DFT results

Q: What does r²SCAN+rVV10 give for orthorhombic LaAgC2O6 (Pmc2_1, #26)?
A: The volume is 12 Å³/atom.